Sc4Tc3Ni in Im-3m | r²SCAN | total moment μ_tot: 0.00 μB per formula unit
orthorhombic Ta2MgN4 in Cmcm | r²SCAN | net moment: 0.00 μB/formula unit
rhombohedral Ti2CaGe2O9 in R-3c | GGA-PBEsol | magnetic moment: 0.00 μB/formula unit
trigonal CeIn2As2 in P-3m1 | r²SCAN (remark: another spin order may be lower) | total moment μ_tot: 1.34 μB per formula unit
hexagonal CeLaCl6 in P-6 | WC (remark: another spin order may be lower) | total magnetic moment: 1.00 μB per formula unit
monoclinic Ag4In3AsSe8O32 in C2/m | r²SCANh | total spin moment: 0.00 μB per formula unit
orthorhombic Al2SrBaSi2N6 in Pmc21 | HSE06 | total magnetization per formula unit: 0.00 Bohr magnetons
monoclinic Cr5RbTe8 in C2/m | r²SCAN+rVV10 | magnetic moment: 15.00 μB per formula unit
Cs2Sn2O3 in P21 | r²SCAN | net moment: 0.00 μB/formula unit
Cu3Mn2O3F3 in P1 | r²SCAN | magnetic moment per formula unit: 0.00 μB
HgGe2O5 in C2/c | r²SCAN | net moment: 0.00 μB/formula unit
rhombohedral NiFeF6 in R-3 | TPSS (remark: other calculations of this phase find no net moment) | net magnetic moment: 6.0 μB per formula unit
cubic AuPtBa2 in Fm-3m | r²SCAN | total magnetic moment: 0.00 μB per formula unit
monoclinic ZrCl4 in P2/c | r²SCAN+rVV10 | total spin moment: 0.00 μB/formula unit
monoclinic Ni2Co5Ru2Fe in Cm | GGA-PBEsol (remark: another spin order may be lower) | magnetic moment per formula unit: 9.27 μB
Li2CuAl in Fm-3m | r²SCAN | net moment: 0.00 μB/formula unit